DFT results

We ran r2SCAN on NiAg₂O₂ (space group R-3m) and found that its volume of the unit cell (hexagonal axes, 15 atoms) is 177.7 Å³. We ran r2SCAN on TaRb₃Se₂Po₂ (space group Fmm2) and found that its volume of the unit cell (Z = 4) is 1343 Å³ and its volume per atom is 41.97 Å³. When full-Heusler Co₂MnGe is calculated with r2SCAN, the volume of the unit cell is 184.0 Å³ and the number of formula units Z is 4. When TiCo5Ga4 (space group P4/mmm) is calculated with r2SCAN, the volume of the unit cell is 120.0 Å³ and the number of atoms in the cell is 10. When KCoPO4·H2O (space group Pc) is calculated with r²SCAN+U, the volume of the unit cell (Z = 2) is 220.6 Å³. When ScB₂N₃ (space group P3m1) is calculated with PBEsol, the volume of the unit cell is 98.85 Å³, the number of atoms in the cell is 12 and the volume per atom is 8.238 Å³. When Lu (space group P63/mmc) is calculated with rev-vdW-DF2, the volume of the unit cell is 55.28 Å³ and the number of atoms in the cell is 2. We ran r2SCAN on PbIr₂Y₅ (space group I4/mcm) and found that its volume of the unit cell is 825.6 Å³ and its number of formula units Z is 4. We ran PBEsol on Ag₃MgLi₂ (space group P-3m1) and found that its volume of the unit cell (6 atoms) is 96.20 Å³. We ran PBE+rVV10L on MoZrP₂ (space group Imm2) and found that its volume of the unit cell is 130.5 Å³, its number of formula units Z is 2 and its volume per atom is 16.32 Å³. We ran PBEsol on ZrSnS4 (space group P-4m2) and found that its volume of the unit cell is 552.0 Å³ and its number of formula units Z is 4. When GeSi9 (space group I-4) is calculated with LDA, the volume of the unit cell is 397.8 Å³, the number of formula units Z is 2 and the volume per atom is 19.89 Å³. We ran r2SCAN on GaHgSbS (space group R3m) and found that its volume of the unit cell (hexagonal axes, Z = 3) is 331.0 Å³ and its volume per atom is 27.58 Å³. We ran PET-OMAD-S (machine-learned potential) on Hg₅Zn₃Se₄Te₄ (space group P1) and found that its volume of the unit cell is 462.4 Å³ and its number of formula units Z is 1. We ran r²SCAN+U+rVV10 on CuC2H3PO3·H2O (space group P21/c) and found that its volume of the unit cell is 522.1 Å³, its number of atoms in the cell is 52 and its volume per atom is 10.04 Å³. When Al₂Ga₆PAs₇ (space group P3m1) is calculated with MACE-MPA-0 (machine-learned potential), the volume of the unit cell (16 atoms) is 372.6 Å³.